DFT results

formula; space group; system; theory; remark; result
SmPdHg; P-62m, hexagonal; -; r2SCAN; -; "wavelength of the dip in reflectivity 460 nm; reflectivity at the dip wavelength 44 %"
Rb2KRhH6; Fm-3m, cubic; -; r2SCAN; -; "bandgap pressure coefficient αP 92.2 meV/GPa; calculated volume deformation potential of the band gap aV -2.44 eV; calculated dE_g^dir/d ln V -2.61 eV; modulus of hydrostatic compression 26.5 GPa"
Na2S; Pnma; holes; r2SCAN+SOC; -; "peak thermoelectric power factor per relaxation time at 300 K 20 ×10¹⁰ W/(m K² s); peak thermoelectric power factor per relaxation time at 600 K 44 ×10¹⁰ W/(m K² s); peak thermoelectric power factor per relaxation time at 900 K 56 ×10¹⁰ W/(m K² s)"
bismuth oxyselenide (Bi2O2Se); C2/c, monoclinic; hole transport; HSE06+SOC; -; "600 K Seebeck coefficient when doped to 1e+18 carriers per cubic centimeter 752 μV K⁻¹; 600 K Seebeck coefficient when doped to 1e+19 carriers per cubic centimeter 554 μV K⁻¹; 600 K Seebeck coefficient when doped to 1e+20 carriers per cubic centimeter 358 μV K⁻¹; 600 K Seebeck coefficient when doped to 1e+21 carriers per cubic centimeter 174 μV K⁻¹"
Na2TiPoO6; R3, rhombohedral; -; r2SCAN; -; "E_hull 25 meV atom⁻¹; cohesive energy 4.51 eV/atom; ρ_calc 5.06 g/cm3; energy of formation including the spin-orbit interaction -1.838 eV/atom"
Sr3Co2WO9; C2/m, monoclinic; -; r2SCAN+U; -; magnetization 0.26 T
ZrSn; Pnma; -; r2SCAN; -; "ε′(633 nm) 3.7; ε2 at 633 nm 17"
Cd4ZnO5; R3m, rhombohedral; at 8 GPa; r2SCAN; -; mean atomic volume 14.5 Å³/atom
Cr4O(PO4)2; P2_1/c, monoclinic; -; r2SCAN+U shifted to the HSE06 gap; -; "threshold energy for direct absorption of 1 per micrometer 3.52 eV; calculated energy difference ΔE (absorption onset minus band gap) 0.04 eV; threshold energy for direct absorption of 10 per micrometer 3.80 eV; direct-transition absorption coefficient α(589 nm) 0.00 per μm; limiting efficiency of a 0.5-micrometre-thick solar cell based on the direct absorption spectrum 1.2 %"
parkerite-type Rh3Bi2Se2; -; -; r2SCAN; -; elastic tensor component C46 -3.1 GPa
barium pyrovanadate (Ba2V2O7); P-1, triclinic; electrons as charge carriers; HSE06+SOC; The electrons are so heavy that they may hop rather than move in bands, which the calculation assumes; "peak thermoelectric power factor per relaxation time at 300 K 0.82 ×10¹⁰ W/(m K² s); peak thermoelectric power factor per relaxation time at 600 K 1.1 ×10¹⁰ W/(m K² s); peak thermoelectric power factor per relaxation time at 900 K 1.4 ×10¹⁰ W/(m K² s)"
Nb6FeAl2; P-62m, hexagonal; -; r2SCAN; -; "mean Bader effective charge QB of Nb 0.39 e; mean Bader effective charge QB of Fe -1.39 e; mean Bader effective charge QB of Al -0.47 e"